Ta2NbO3 (space group P4/mmm, No. 123) was studied in r2SCAN, where its signed spin polarisation of the current (majority +, minority −) equals 0.0 %, its lowest Drude plasma frequency in any crystal direction equals 5.09 eV, its highest Drude plasma frequency along any direction equals 5.36 eV, its ρλ product equals 12.6 10⁻¹⁶ Ω m², its ρλ along the best axis equals 12.4 10⁻¹⁶ Ω m² and its highest ρλ among the transport axes equals 13.0 10⁻¹⁶ Ω m².
Ba5Ca3Nb9O27 (space group R3) was studied in r2SCAN, where its signed spin polarisation of the current (majority +, minority −) equals 0.0 %.
Within r2SCAN, CaNbO3 (space group Imma, No. 74) is found to have a signed spin polarisation of the current (majority +, minority −) of 3 %, a lowest Drude plasma frequency in any crystal direction of 3.97 eV, a highest Drude plasma frequency along any direction of 4.37 eV, a ρλ product of 14.5 10⁻¹⁶ Ω m², a ρλ along the best axis of 13.5 10⁻¹⁶ Ω m² and a highest ρλ among the transport axes of 15.4 10⁻¹⁶ Ω m².
Within r2SCAN, BaGe3 (space group P6_3/mmc, No. 194) is found to have a signed spin polarisation of the current (majority +, minority −) of 0.0 %.
Within r²SCAN+rVV10, MgTaCO (space group P4/nmm, No. 129) is found to have a signed spin polarisation of the current (majority +, minority −) of 0.0 %, a square root of the Fermi-surface average of v_F² of 10.11 10⁵ m/s, a lowest Drude plasma frequency in any crystal direction of 0.31 eV, a ρλ product of 18.8 10⁻¹⁶ Ω m², a ρλ along the best axis of 12.6 10⁻¹⁶ Ω m² and a highest Drude plasma frequency along any direction of 6.30 eV.
PdTh2Te6 (space group C2/m, No. 12) was studied in r²SCAN+rVV10, where its signed spin polarisation of the current (majority +, minority −) equals 0.0 %, its square root of the Fermi-surface average of v_F² equals 4.35 10⁵ m/s, its lowest Drude plasma frequency in any crystal direction equals 0.65 eV, its ρλ product equals 42.0 10⁻¹⁶ Ω m², its ρλ along the best axis equals 16.5 10⁻¹⁶ Ω m² and its highest ρλ among the transport axes equals 259.1 10⁻¹⁶ Ω m².
RhCuBe2 (space group P4/mmm, No. 123) was studied in r2SCAN, where its signed spin polarisation of the current (majority +, minority −) equals 0.0 %.
KNb6S8 (space group P-3, No. 147) was studied in r²SCAN+rVV10, where its signed spin polarisation of the current (majority +, minority −) equals 0.0 %, its square root of the Fermi-surface average of v_F² equals 4.96 10⁵ m/s, its lowest Drude plasma frequency in any crystal direction equals 0.58 eV, its ρλ product equals 50.7 10⁻¹⁶ Ω m², its ρλ along the best axis equals 17.7 10⁻¹⁶ Ω m² and its highest ρλ among the transport axes equals 722.9 10⁻¹⁶ Ω m².
Within r²SCAN+rVV10, Zr3Te2 (space group I4/mmm, No. 139) is found to have a signed spin polarisation of the current (majority +, minority −) of 0.0 %, a square root of the Fermi-surface average of v_F² of 4.81 10⁵ m/s, a lowest Drude plasma frequency in any crystal direction of 1.17 eV, a ρλ product of 27.5 10⁻¹⁶ Ω m², a ρλ along the best axis of 19.4 10⁻¹⁶ Ω m² and a highest ρλ among the transport axes of 172.4 10⁻¹⁶ Ω m².
Within r2SCAN, antiperovskite Fe3NiN is found to have a signed spin polarisation of the current (majority +, minority −) of -8 %.
Within r²SCAN+rVV10, calcium pernitride (space group I4/mmm, No. 139) is found to have a signed spin polarisation of the current (majority +, minority −) of 0.0 %, a square root of the Fermi-surface average of v_F² of 2.70 10⁵ m/s, a lowest Drude plasma frequency in any crystal direction of 0.88 eV, a ρλ product of 94.5 10⁻¹⁶ Ω m², a ρλ along the best axis of 57.5 10⁻¹⁶ Ω m² and a highest ρλ among the transport axes of 139.4 10⁻¹⁶ Ω m².
Within r²SCAN+rVV10, Nd3TiAs5 (space group P6_3/mcm, No. 193) is found to have a signed spin polarisation of the current (majority +, minority −) of 0.0 %, a square root of the Fermi-surface average of v_F² of 5.94 10⁵ m/s, a lowest Drude plasma frequency in any crystal direction of 1.87 eV, a ρλ product of 32.2 10⁻¹⁶ Ω m², a ρλ along the best axis of 16.5 10⁻¹⁶ Ω m² and a highest ρλ among the transport axes of 61.6 10⁻¹⁶ Ω m².
Within r2SCAN, Th3In5 (space group Cmcm, No. 63) is found to have a signed spin polarisation of the current (majority +, minority −) of 0.0 %, a lowest Drude plasma frequency in any crystal direction of 2.27 eV, a highest Drude plasma frequency along any direction of 2.89 eV, a ρλ product of 31.0 10⁻¹⁶ Ω m², a ρλ along the best axis of 23.9 10⁻¹⁶ Ω m² and a highest ρλ among the transport axes of 36.6 10⁻¹⁶ Ω m².
Within r²SCAN+rVV10, BaAuSi (space group P6_3/mmc, No. 194) is found to have a signed spin polarisation of the current (majority +, minority −) of 0.0 %, a square root of the Fermi-surface average of v_F² of 5.72 10⁵ m/s, a lowest Drude plasma frequency in any crystal direction of 1.64 eV, a ρλ product of 15.4 10⁻¹⁶ Ω m², a ρλ along the best axis of 11.1 10⁻¹⁶ Ω m² and a highest ρλ among the transport axes of 65.1 10⁻¹⁶ Ω m².
Nb5B8F2 (space group Immm) was studied in r2SCAN, where its signed spin polarisation of the current (majority +, minority −) equals 0.0 %.
NbH (space group Cccm) was studied in r2SCAN, where its signed spin polarisation of the current (majority +, minority −) equals 0.0 %, its lowest Drude plasma frequency in any crystal direction equals 5.38 eV, its highest Drude plasma frequency along any direction equals 5.93 eV, its ρλ product equals 11.6 10⁻¹⁶ Ω m², its ρλ along the best axis equals 10.7 10⁻¹⁶ Ω m² and its highest ρλ among the transport axes equals 12.7 10⁻¹⁶ Ω m².
CsBaBi6 (space group R-3m, No. 166) was studied in r2SCAN, where its signed spin polarisation of the current (majority +, minority −) equals 0.0 %, its lowest Drude plasma frequency in any crystal direction equals 0.53 eV, its highest Drude plasma frequency along any direction equals 3.44 eV, its ρλ product equals 30.8 10⁻¹⁶ Ω m², its ρλ along the best axis equals 20.9 10⁻¹⁶ Ω m² and its highest ρλ among the transport axes equals 598.2 10⁻¹⁶ Ω m².
ZrIrGe (space group Pnma, No. 62) was studied in r2SCAN, where its signed spin polarisation of the current (majority +, minority −) equals 0.0 %, its lowest Drude plasma frequency in any crystal direction equals 2.58 eV, its highest Drude plasma frequency along any direction equals 3.43 eV, its ρλ product equals 18.5 10⁻¹⁶ Ω m², its ρλ along the best axis equals 14.9 10⁻¹⁶ Ω m² and its highest ρλ among the transport axes equals 24.1 10⁻¹⁶ Ω m².
La4PaCoRu (space group Cc, No. 9) was studied in r2SCAN, where its signed spin polarisation of the current (majority +, minority −) equals 0.0 %, its lowest Drude plasma frequency in any crystal direction equals 1.59 eV, its highest Drude plasma frequency along any direction equals 2.03 eV, its ρλ product equals 32.3 10⁻¹⁶ Ω m², its ρλ along the best axis equals 26.4 10⁻¹⁶ Ω m² and its highest ρλ among the transport axes equals 40.1 10⁻¹⁶ Ω m².
LuPb2 (space group I4/mmm) was studied in r²SCAN+rVV10, where its signed spin polarisation of the current (majority +, minority −) equals 0.0 %, its square root of the Fermi-surface average of v_F² equals 7.63 10⁵ m/s, its lowest Drude plasma frequency in any crystal direction equals 6.25 eV, its ρλ product equals 8.3 10⁻¹⁶ Ω m², its ρλ along the best axis equals 7.7 10⁻¹⁶ Ω m² and its highest ρλ among the transport axes equals 9.7 10⁻¹⁶ Ω m².
Within r²SCAN+rVV10, lanthanum monohydride (space group R-3m, No. 166) is found to have a signed spin polarisation of the current (majority +, minority −) of -27 %, a square root of the Fermi-surface average of v_F² of 3.62 10⁵ m/s, a lowest Drude plasma frequency in any crystal direction of 3.00 eV, a ρλ product of 19.3 10⁻¹⁶ Ω m², a ρλ along the best axis of 17.7 10⁻¹⁶ Ω m² and a highest ρλ among the transport axes of 20.3 10⁻¹⁶ Ω m².
Na6SnAs (space group P-6m2, No. 187) was studied in r2SCAN, where its signed spin polarisation of the current (majority +, minority −) equals 0.0 %, its lowest Drude plasma frequency in any crystal direction equals 0.39 eV, its highest Drude plasma frequency along any direction equals 2.87 eV, its ρλ product equals 40.4 10⁻¹⁶ Ω m², its ρλ along the best axis equals 27.3 10⁻¹⁶ Ω m² and its square root of the Fermi-surface average of v_F² equals 4.19 10⁵ m/s.
ScHf2Os3Si3 (space group Amm2, No. 38) was studied in r²SCAN+rVV10, where its signed spin polarisation of the current (majority +, minority −) equals 0.0 %, its square root of the Fermi-surface average of v_F² equals 6.15 10⁵ m/s, its lowest Drude plasma frequency in any crystal direction equals 1.62 eV, its ρλ product equals 19.6 10⁻¹⁶ Ω m², its ρλ along the best axis equals 7.7 10⁻¹⁶ Ω m² and its highest ρλ among the transport axes equals 93.9 10⁻¹⁶ Ω m².
KMo3S6 (space group P-62m, No. 189) was studied in r²SCAN+rVV10, where its signed spin polarisation of the current (majority +, minority −) equals 0.0 %, its square root of the Fermi-surface average of v_F² equals 2.29 10⁵ m/s, its lowest Drude plasma frequency in any crystal direction equals 1.53 eV, its ρλ product equals 25.7 10⁻¹⁶ Ω m², its ρλ along the best axis equals 21.7 10⁻¹⁶ Ω m² and its highest ρλ among the transport axes equals 40.6 10⁻¹⁶ Ω m².